r2SCAN+U run on USr₂O₄ (#55) finished: minimum uranium–oxygen bond distance d_min = 2.18 Å, minimum strontium–oxygen bond distance d_min = 2.48 Å
hybrid DFT (HSE06) run on TiO₂ glass, Oᵢ (remark: this method failed its lab check; a learned potential made the glass) finished: CTL standard deviation across sites, (+1/0), relative to E_VBM = 0.26 eV, CTL standard deviation across sites, (0/-1), relative to E_VBM = 0.24 eV, CTL standard deviation across sites, (-1/-2), relative to E_VBM = 0.93 eV, CTL standard deviation across sites, (0/-2), relative to E_VBM = 0.46 eV
DFT (r2SCAN) run on Mn₃TlS₅ (#2) finished: formation enthalpy = -0.8 eV atom⁻¹
DFT (r2SCAN) run on Na₂Cu₂P₂O₇F₂ (#15) finished: energy above the ground-state hull = 0.0 meV per atom, cohesive energy of the solid = 4.69 eV atom⁻¹, ρ_calc = 3.68 g/cc
DFT (r2SCAN) run on Fe₆Ge₅ (#12), dilute-limit Y incorporation (remark: it replaces Ge; with a chemical potential of 0.0 eV for the replaced atom) finished: enthalpy of solution from the pure element = -0.01 eV
DFT (r2SCAN) run on AlZnAg₂ (#123) finished: free-carrier plasma frequency = 8.03 eV, Fermi velocity vF (rms) = 15.0 ×10⁵ m/s, product of electrical resistivity ρ and carrier mean free path λ = 11.6 ×10⁻¹⁶ Ω m², minimum unscreened plasma frequency = 8.02 eV, Drude plasma energy (maximum over directions) = 8.05 eV, resistivity–mean free path product along the best axis = 11.6 ×10⁻¹⁶ Ω m²
DFT (LDA) run on Cs3K3Br2ClI3 (Cm) (remark: doubtful: it includes the strain energy of another functional's geometry) finished: E_mix (ref. CsKBrI and CsKClI, both R3m) = 1.105 meV per atom
r2SCAN+rVV10 run on Mo-terminated Mo₃Si (110) (A15 structure)–Cu (111) interface finished: W_sep = 4.25 J m-2, work of adhesion (limited to the metal's work of cohesion) = 3.71 J m-2, wetting angle θ = 0 °, interfacial separation = 1.60 Å
DFT (r2SCAN) run on ZnCuSb₂ (#164) finished: Cu 3d orbital occupancy per atom = 9.7, normalized first moment of the occupied Cu 3d projected density of states about EF = -3.63 eV, Zn 3d orbital occupancy per atom = 10, normalized first moment of the occupied Zn 3d projected density of states about EF = -7.83 eV, Sb 5s orbital occupancy per atom = 1.9, normalized first moment of the occupied Sb 5s projected density of states about EF = -9.40 eV
PET-OMAD-S (machine-learned potential) run on InCuS₂ (#62), (100)-oriented surface, t_film = 12.8 Å finished: γ_surf = 0.4 J m-2
DFT (r2SCAN) run on AgAuAl2O4 (P-6m2) finished: minimum aluminum–oxygen bond distance d_min = 1.92 Å, minimum silver–oxygen bond distance d_min = 2.11 Å, minimum gold–oxygen bond distance d_min = 2.12 Å
r2SCAN+rVV10 run on Hf₂MnNa₂Te₆ (#12) finished: CBM effective mass = 0.69 m₀
r2SCAN+rVV10 shifted to the HSE06 gap run on CdTlI₃ (#62) finished: threshold energy for direct absorption of 1 per micrometer = 3.20 eV, calculated absorption threshold measured from the band-gap energy = 0.37 eV, threshold energy for direct absorption of 10 per micrometer = 3.60 eV, optical absorption coefficient for vertical transitions at a wavelength of 589 nm = 0.00 per μm, photovoltaic efficiency limit of a 0.5 μm film from direct optical transitions = 3.2 %
r2SCAN+rVV10 run on SrLiAs (P63/mmc) (remark: doubtful: it includes the strain energy of another functional's geometry) finished: formation enthalpy = -1.2 eV atom⁻¹
r2SCAN+rVV10 run on Au (111) [Fm-3m]/Sr₄As₂O (001) [I4/mmm] interface (remark: this method failed a lab check: work of separation) finished: W_sep = 1.35 J m-2
hybrid DFT (HSE06) run on AgOsY₂C (#123) finished: near-Fermi-level density of states (DOS, window half-width ≈ 0.2 eV) = 0.348 states/eV per atom, isotropic shear modulus μ (Hill approximation) = 66.47 GPa, Young's modulus (Voigt–Reuss–Hill average) = 169.3 GPa, second-order elastic constant C11 = 226.6 GPa, second-order elastic constant C12 = 28.79 GPa, second-order elastic constant C13 = 52.96 GPa